Computed values

RPA@r²SCAN run on Ti₂YN₃ (space group I4/mmm) finished: ΔHf = -1.61 eV/atom
r²SCAN+rVV10 run on BiTlTe₂ (space group R3̄m) finished: ΔHf = -0.34 eV/atom
HSE06+D3(BJ) run on C₆N₆O₃ (space group P6₃/m) finished: ΔHf = 0.11 eV/atom
r2SCAN meta-GGA run on Sn₂Ba₆NH (space group Fm3̄m) finished: ΔHf = -0.78 eV/atom
r2SCAN meta-GGA run on Mg4Pd5In (space group P4/mmm) finished: ΔHf = -0.69 eV/atom
r2SCAN meta-GGA run on NdPS₄ (space group I4₁/acd) finished: ΔHf = -1.26 eV/atom
r²SCAN+rVV10 run on C₆H₈Li₂O₁₀S₂ (space group P1̄) finished: ΔHf = -1.00 eV/atom
MACE-MPA-0 (machine-learned potential) run on Sn₆Se₅ (space group C2/m) finished: ΔHf = -0.34 eV/atom
r2SCAN meta-GGA run on IrBa₂O₄ (space group I4₁/acd) finished: ΔHf = -2.13 eV/atom
r²SCAN+rVV10 run on Bi₂Y₃Te (space group Immm) finished: ΔHf = -1.31 eV/atom
HSE06 hybrid DFT run on Al₂GaInN₃Sb (space group Pm) finished: ΔHf = -0.36 eV/atom
r²SCAN+U+rVV10 run on MoHgCsCl₆ (space group P312) finished: ΔHf = -1.35 eV/atom